MACE-MPA-0 (machine-learned potential) run on Sr4BaN2S2 in C2/m, no. 12 finished: cell volume (18 atoms) = 483.6 Å³
r2SCAN run on Hg7S5Se2 in R3m, no. 160 finished: conventional cell volume (hexagonal axes, 42 atoms) = 1134 Å³
r2SCAN run on PtAgKF6 in P312, no. 149 finished: cell volume V (9 atoms) = 158.4 Å³, volume per atom = 17.60 Å³
r2SCAN run on Mg17La2 in P63/mmc, no. 194 finished: unit cell volume = 940.1 Å³, number of formula units Z = 2, volume per atom = 24.74 Å³
HSE06 run on TiSe in P63/mmc finished: volume of the conventional unit cell = 66.58 Å³, number of atoms in the cell = 4
r²SCAN+SOC run on Mg3Ir2RhSn3 in P-62m finished: unit cell volume (Z = 1) = 160.9 Å³
r2SCAN run on W2CO in Cc, no. 9 finished: cell volume V = 338.9 Å³, number of atoms in the cell = 32
PET-OMAD-S (machine-learned potential) run on GaIn4Sb5 in I-4m2, no. 119 finished: cell volume V = 667.1 Å³, number of formula units Z = 2
r2SCAN run on Zr6CuO in P-1 finished: volume of the conventional unit cell (8 atoms) = 153.8 Å³
MACE-MPA-0 (machine-learned potential) run on β-Ge3N4 in P63/m finished: cell volume V = 177.3 Å³, number of formula units Z = 2
MACE-MPA-0 (machine-learned potential) run on SrCaHf2O6 in I-42m finished: conventional cell volume (20 atoms) = 270.8 Å³
AM05 run on Bi2PbO6 in P-31m, no. 162 finished: unit cell volume = 145.3 Å³, number of atoms in the cell = 9, volume per atom = 16.14 Å³
vdW-DF3-opt2 run on MoTi2Mg in P4/mmm, no. 123 finished: unit-cell volume (4 atoms) = 69.58 Å³
r2SCAN run on magnesium carbodiimide (MgCN2) in I-42d, no. 122 finished: volume of the conventional unit cell (32 atoms) = 441.3 Å³, volume per atom = 13.79 Å³
bond-order (force field) run on zinc-blende cadmium(II) selenide in F-43m, no. 216 finished: volume of the unit cell (8 atoms) = 220.8 Å³
PBEsol run on HgP2 in C2/m, no. 12 (remark: doubtful) finished: unit cell volume = 123.8 Å³, number of formula units Z = 2